Simulation summary

## F6 Hf1 In2 (P-3m1)
DFT (r2SCAN) results
net magnetic moment per f.u.: 0.00 μB

## Ga1 Ir1 La2 O6 (P21/c)
DFT (r2SCAN) results
net magnetic moment per f.u.: 0.00 μB

## Ti3SnO8 (Immm)
hybrid DFT (HSE06) results
net magnetic moment per f.u.: 0.00 μB

## Hf6Zr2C (Fm-3m)
DFT (r2SCAN) results
net magnetic moment per f.u.: 0.00 μB

## Cu9 Ni2 Y3 (Immm)
DFT (r2SCAN) results
net magnetic moment per f.u.: 0.00 μB

## RaMn2ReO6 (P1)
DFT (r2SCAN) results
net magnetic moment per f.u.: 0.00 μB

## RbAgCrF6 (F-43m)
r2SCAN+U results
net magnetic moment per f.u.: 2.00 μB

## K2SiP2 (Ibam)
HSEsol results
net magnetic moment per f.u.: 0.00 μB

## Al3 Ge1 Zr4 (Pmm2)
DFT (r2SCAN) results
net magnetic moment per f.u.: 0.00 μB

## Cu1 F6 Pd2 (Pbcn)
DFT (r2SCAN) results
net magnetic moment per f.u.: 0.00 μB

## Mn4GeSb3 (P63/mmc)
DFT (r2SCAN) results
net magnetic moment per f.u.: 14.34 μB

## terbium monoantimonide (Fm-3m)
DFT (r2SCAN) results
remark: 4f moments left out
net magnetic moment per f.u.: 0.00 μB

## Sc2Fe3Ge (P63/mmc)
DFT (r2SCAN) results
net magnetic moment per f.u.: 0.00 μB

## C1 Fe2 Si2 Zr2 (C2/m)
DFT (r2SCAN) results
net magnetic moment per f.u.: 0.00 μB

## Ge1 La1 Mg1 Sb1 (P4/nmm)
r2SCAN+rVV10 results
net magnetic moment per f.u.: 0.00 μB

## CaAgAs (Pnma)
DFT (PBE) results
net magnetic moment per f.u.: 0.00 μB